1. tetragonal AgAl₂CuS₄ (I-42m), substitutional fluorine on the sulfur site: HSE (+/-) charge transition level above the VBM 1.50 eV, (+/-) charge transition level below the CBM 1.07 eV
2. hexagonal Nb₃S₄ (P6₃/m): r²SCAN mean on-site interatomic force constant (IFC) for Nb 222 N/m, mean on-site interatomic force constant (IFC) for S 177 N/m
3. montroydite (HgO): r²SCAN+rVV10 shifted to the HSE06 gap refractive index at 589 nm for light polarized along a 2.62, index of refraction for b-polarized light (589 nm) 2.26, refractive index for 589 nm light polarised parallel to the c-axis 2.46 [experiment: refractive index 2.5 (293 K), refractive index 2.37 (yellow)]
4. double perovskite DyO₆SbSr₂: r²SCAN shifted to the HSE06 gap n(0) 1.87, electronic part of the relative permittivity (εel) 3.51, RI at 589 nm 1.90, Δn (long-wavelength limit) 0.010, Δn(589 nm) 0.010, νd 48
5. Y11Ni4In9 (Cmmm): r²SCAN main component Vzz of the EFG tensor at Ni 5.64 ×10²¹ V/m², EFG asymmetry parameter η at the Ni site 0.63, modulus of the nickel nuclear quadrupole coupling e²Qq/h 22.1 MHz, highest ν_NQR(Ni) 11.8 MHz
6. orthorhombic Al₆Mo (Cmcm): r²SCAN main component Vzz of the EFG tensor at Mo -2.20 ×10²¹ V/m², EFG asymmetry parameter η at the Mo site 0.54, modulus of the molybdenum nuclear quadrupole coupling e²Qq/h 1.17 MHz, highest ν_NQR(Mo) 0.334 MHz
7. As4SO7 (P-1): r²SCAN+D3(BJ) D_calc 3.760 g/cm3, average nearest-neighbor distance 1.755 Å, unit-cell parameter a 6.820 Å, lattice parameter b 7.285 Å, lattice constant c 8.309 Å, average S-site bond length (first coordination sphere) 2.018 Å
8. orthorhombic SiY₃Zn₃ (Imm2): r²SCAN elastic shear modulus 44.2 GPa, elastic modulus 110 GPa, ν 0.25, D_calc 5.30 g/cm3, K 71.6 GPa, universal anisotropy index A^U 0.48
9. trigonal CaMg₂N₂ (P-3m1), substitutional carbon on the nitrogen site: r²SCAN with HSE06 band edges unpaired electron number in the q = +2 state 3, unpaired electron number in the q = +1 state 2, unpaired electron number in the q = 0 state 1, unpaired electron number in the q = -1 state 0.00
10. monoclinic Al₃GaSe₆ (Cm): LDA conduction-band effective mass 0.35 m0
11. tetragonal MgF₂(100)/orthorhombic Ag₂SO₄(111): r²SCAN+rVV10 ideal work of separation 0.39 J/m^2, minimum atom–atom distance between film and substrate 2.13 Å, interface dipole 0.99 eV
12. olivine GeMn₂S₄: r²SCAN E_f -0.8 eV per atom
13. cubic Pb₃Sn (Pm-3m): LAK calculated energy band gap 0.0 eV
14. rhombohedral B₂Fr₂HfO₆ (R-3m): r²SCAN modulus of the oxygen nuclear quadrupole coupling e²Qq/h 4.11 MHz, highest ν_NQR(O) 1.12 MHz
15. rhombohedral I₆O₁₈Rb₂Zr (R-3): r²SCAN hull distance 0.0 meV atom⁻¹, E_coh per atom 3.39 eV per atom, D_calc 4.81 g/cm3, ΔHf (incl. SOC) -0.939 eV per atom
16. Ra2VCl6 (P21/c): r²SCAN+U+rVV10 calculated energy band gap 3.0 eV
17. orthorhombic B₃BeNaO₆ (Pna2₁), CB electrons: HSE06 + spin-orbit coupling S (900 K, doping 1e+18 cm⁻³) -573 uV/K, S (900 K, doping 1e+19 cm⁻³) -375 uV/K, S (900 K, doping 1e+20 cm⁻³) -187 uV/K
18. monoclinic BaSe₂Te (001) (C2/c), film thickness 10.8 Å: HSE12 E_vac − E_VBM 5.5 eV
19. CaAgGa (C2/m): r²SCAN elastic constant C46 6.3 GPa
20. monoclinic O₈PbSnSr₄ (C2/m): SevenNet-0 (machine-learned potential) lowest q = 0 optical phonon frequency ν_opt (minus sign if imaginary) -70.42 1/cm
21. orthorhombic AlCoRuSi (Pmmm): r²SCAN elastic shear modulus 136 GPa, elastic modulus 343 GPa, ν 0.26, D_calc 7.57 g/cm3, K 235 GPa, universal anisotropy index A^U 0.03
22. tetragonal AuPd₄Sc₅ (P4/mmm): r²SCAN Sc 3d PDOS per atom integrated over occupied states 1.8, scandium 3d band centre (filled states only, Fermi level at zero) -2.43 eV, Pd 4d PDOS per atom integrated over occupied states 9.3, palladium 4d band centre (filled states only, Fermi level at zero) -3.72 eV, Au 5d PDOS per atom integrated over occupied states 9.6, gold 5d band centre (filled states only, Fermi level at zero) -5.24 eV
23. Gd2CdS4 (Fd-3m): r²SCAN+rVV10 magnetic moment 0.0 μB/atom
24. orthorhombic Pt₂ZnZr (Pmmn): r²SCAN imaginary part of the dielectric constant due to interband transitions at 0.5 eV 30, imaginary part of the dielectric constant due to interband transitions at 0.75 eV 23, imaginary part of the dielectric constant due to interband transitions at 1 eV 27, imaginary part of the dielectric constant due to interband transitions at 1.25 eV 30, imaginary part of the dielectric constant due to interband transitions at 1.5 eV 24, imaginary part of the dielectric constant due to interband transitions at 2 eV 22